Computed values

According to r²SCAN, cubic ScZrCd2 in Pm-3m has a majority-minus-minority spin polarisation of the current of -25 %, a minimum plasma energy ħω_p over all directions of 2.58 eV, an intraband plasma frequency maximised over crystal directions of 2.58 eV, a ρλ product of 25.3 10⁻¹⁶ Ω m², a ρλ figure of merit along the optimum axis of 25.3 10⁻¹⁶ Ω m² and a ρλ along the worst axis of 25.3 10⁻¹⁶ Ω m².

According to r²SCAN, Zr3Pb in Pm-3m has a majority-minus-minority spin polarisation of the current of 0.0 %, a minimum plasma energy ħω_p over all directions of 4.00 eV, an intraband plasma frequency maximised over crystal directions of 4.00 eV, a ρλ product of 12.1 10⁻¹⁶ Ω m², a ρλ figure of merit along the optimum axis of 12.1 10⁻¹⁶ Ω m² and a ρλ along the worst axis of 12.1 10⁻¹⁶ Ω m².

At the r²SCAN+rVV10 level, ScZn9Sb2 in P321 shows a majority-minus-minority spin polarisation of the current of 0.0 %, a Fermi velocity (RMS average) of 7.84 10⁵ m/s, a minimum plasma energy ħω_p over all directions of 4.86 eV, a ρλ product of 16.7 10⁻¹⁶ Ω m², a ρλ figure of merit along the optimum axis of 16.4 10⁻¹⁶ Ω m² and a ρλ along the worst axis of 17.2 10⁻¹⁶ Ω m².

According to r²SCAN+rVV10, orthorhombic Sc2HfSe4 in Cmmm has a majority-minus-minority spin polarisation of the current of 0.0 %.